According to DFT-r2SCAN, tetragonal EuHCl (europium hydride chloride) (P4/nmm, #129) has a root mean square atomic displacement (Eu, ∥ c, 298 K) of 0.103 Å, an rms displacement of Eu perpendicular to c at 298 K of 0.089 Å, a root mean square atomic displacement (H, ∥ c, 298 K) of 0.153 Å, an rms displacement of H perpendicular to c at 298 K of 0.154 Å, a root mean square atomic displacement (Cl, ∥ c, 298 K) of 0.111 Å and an rms displacement of Cl perpendicular to c at 298 K of 0.105 Å. At the DFT-r2SCAN level, hexagonal HfZrGeC (P-6m2, #187) shows a mean Bader charge on hafnium atoms of 1.74 e, a mean Bader charge on zirconium atoms of 1.64 e, a mean Bader charge on germanium atoms of -1.18 e and a mean Bader charge on carbon atoms of -2.21 e. According to DFT-r2SCAN, PtCuAl3 (P21/m) has a bandwidth of hyperbolic dispersion of 0.00 eV and a mean interband ε″ (800–2500 nm) of 34. According to r2SCAN+rVV10, rhombohedral RbBiS₂ (R-3m, #166) (at 300 K) has an ω at 50% κph accumulation of 47 cm-1 and an ω at 90% κph accumulation of 104 cm-1. At the DFT-r2SCAN level, the pentatitanium trisilicide/F-terminated diamond (001) contact shows a specific interfacial energy of -1.63 J/m². At the r2SCAN+SOC level, monoclinic KLiRhF₅ (C2/c, #15) shows a r2SCAN+SOC band gap of 1.65 eV. According to RPBE, the (0001) surface of Sc3Fe7B2 (R-3m) has a DFT-RPBE adsorption energy Ead of molecularly adsorbed N₂ of -1.38 eV. According to r2SCAN+rVV10 and r2SCAN, orthorhombic K₂P₃ (Fddd, #70) has an αe of 1.96, an electron polaron stabilization energy of 42 meV, an electron polaron effective mass of 1.1 m_e, a Fröhlich electron-phonon coupling parameter for holes of 2.87, a polaron binding energy for holes of 62 meV and a m* (hole polaron) of 3.3 m_e.